Calculated properties

Formula, Space group, Case, Functional, Remark, Result
C6H4CsNO3, P2_1/c, "Cl substitutional on O, Wyck. 4e, frac. coords [0.14, 0.49, 0.16]", r²SCAN+rVV10 with HSE06 band edges, further charges may be stable, no. of unpaired electrons for defect charge +1 0.00; no. of unpaired electrons for defect charge 0 1
Ni-Ir-Cu compound NiIr2Cu, P4mm, -, r²SCAN, -, magnetization M 0.1 μB/atom
Ca-Hf-Rh compound CaHfRh2, P4/mmm, -, r²SCAN, -, maximum ρλ over the transport axes 21.6 ×10⁻¹⁶ Ω m²
Sr-Pt-Au-In compound SrPtAuIn2, P4/nmm, -, r²SCAN, -, D(EF) 0.46 per eV per atom
Cu3Sn, -, "(111) film, about 9 Å thick", PBEsol, -, work function 4.7 eV
Ru-Rh-Co compound RuRhCo6, Pmm2, (001) in-plane biaxial strain of +2%, PBEsol, -, lattice parameter a 2.601 Å; unit cell dimension b 8.149 Å; lattice parameter c 4.353 Å; D_calc 10.04 g/cm³; ⟨dNN⟩ 2.473 Å; minimum first-shell distance around Rh 2.531 Å
EuAl2Br8 (europium aluminum bromide), P2/c, -, r²SCAN+rVV10, -, ΔE_hull 0.0 meV atom⁻¹; E_coh 3.54 eV atom⁻¹; D_calc 3.91 g/cm³
CuPt-ordered Ga0.5Al0.5As, -, -, "PBEsol, with the gap widened to HSE06's", -, ion-clamped dielectric constant (Eg increased to the HSE06 value) 9.6; total (electronic + ionic) dielectric constant with the gap shifted to that of HSE06 11.6
beta-PtO2, Pnnm, "Cl on O's site, in equilibrium with the phases into which the crystal would decompose", r²SCAN with HSE06 band edges, further charges may be stable, "E_f(q = +1, EF = E_VBM) 1.96 eV"
SrCaIr2Fe2Ge4, C222, -, PBEsol+DMFT, -, long-time d-shell moment in the paramagnet (maximum over sites) 1.303 μB; maximum short-time (τ = 0) d-shell moment 2.090 μB; m*/m_band 2.250
Pt-Co-Al compound Pt2CoAl3, P4/mmm, uniaxial strain ε = -0.75% along [110], AM05, -, mean density of states in a window of roughly ±0.2 eV centred on EF 0.500 states/eV per atom
Ca6Cd2N (calcium cadmium nitride), Fm-3m, -, BEEF-vdW, -, theoretical energy band gap 0.0 eV